When baddeleyite titania is calculated with DFT (r2SCAN), the unit cell volume (12 atoms) is 115.7 Å³.
We ran PET-OMat-S (machine-learned potential) on Sc2TiNbGe2 [P-4m2, #115] and found that its unit cell volume is 113.3 Å³ and its number of formula units Z is 1.
We ran DFT (LDA) on ZrAg2Cd [Fm-3m, #225] and found that its unit cell volume is 284.1 Å³ and its number of atoms in the cell is 16.
When YGa4AlN6 [P3m1, #156] is calculated with vdW-DF3-opt1, the unit cell volume (Z = 1) is 147.4 Å³.
When Sn4S6TeSe [Pm, #6] is calculated with DFT (LDA), the unit cell volume is 279.0 Å³ and the number of formula units Z is 1.
We ran DFT-PBEsol on Ti5Ge3Se [P63/mcm] and found that its unit cell volume (18 atoms) is 280.7 Å³.
When AlB2-type YB2 [P6/mmm] is calculated with SCAN, the unit cell volume (3 atoms) is 36.12 Å³.
When melilite-type Ba2CoGe2O7 is calculated with r²SCAN+U, the unit cell volume (Z = 2) is 392.4 Å³ and the volume per atom is 16.35 Å³.
When calcite-type zinc carbonate is calculated with r²SCAN+D4, the unit cell volume (hexagonal axes) is 277.5 Å³ and the number of formula units Z is 6.
We ran DFT (r2SCAN) on VRh6Zn5 [Cmmm, #65] and found that its unit cell volume is 318.7 Å³ and its number of atoms in the cell is 24.
We ran DFT-PBEsol on BaSr2MgSi2O8 [P-3m1, #164] and found that its unit cell volume is 181.4 Å³ and its number of formula units Z is 1.
We ran DFT (r2SCAN) on CaPdSn [Pnma, #62] and found that its unit cell volume is 271.9 Å³ and its number of atoms in the cell is 12.
We ran DFT (r2SCAN) on BaMg3In2 [C2/m, #12] and found that its unit cell volume (Z = 4) is 698.4 Å³.
We ran DFT (r2SCAN) on CsNaGe2H6 [Pm, #6] and found that its unit cell volume is 200.0 Å³, its number of formula units Z is 1 and its volume per atom is 20.00 Å³.
When Ag4CuCl5 [R3m, #160] is calculated with hybrid DFT (HSE06), the unit cell volume (hexagonal axes) is 776.4 Å³ and the number of formula units Z is 3.
We ran DFT-PBEsol on PdRuSi [P-62m, #189] and found that its unit cell volume (Z = 3) is 123.4 Å³.
When LiB38N38 [P-3, #147] is calculated with r²SCAN+rVV10, the unit cell volume is 673.0 Å³ and the number of formula units Z is 1.
When Cs2NaLiSe2 [P-4m2, #115] is calculated with DFT (LDA), the unit cell volume is 174.4 Å³ and the number of formula units Z is 1.
When MgSiCo2 [Fm-3m, #225] is calculated with PET-OMat-S (machine-learned potential), the unit cell volume (Z = 4) is 185.5 Å³ and the volume per atom is 11.59 Å³.
We ran r²SCAN+rVV10 on TlAlTe2 [P2_1/c, #14] and found that its unit cell volume (16 atoms) is 532.3 Å³ and its volume per atom is 33.27 Å³.
We ran r²SCAN+rVV10 on NaBiS2 [P4/mmm] and found that its unit cell volume is 89.95 Å³, its number of atoms in the cell is 4 and its volume per atom is 22.49 Å³.
We ran DFT-PBEsol on PbSO3 [P21/m] and found that its unit cell volume (Z = 2) is 144.5 Å³.
We ran DFT (LDA) on TiRhCu2 [P4/mmm, #123] and found that its unit cell volume (4 atoms) is 49.93 Å³ and its volume per atom is 12.48 Å³.
We ran r²SCAN+U on Sm2MnAlO6 [P2_1/c, #14] and found that its unit cell volume (Z = 2) is 222.6 Å³.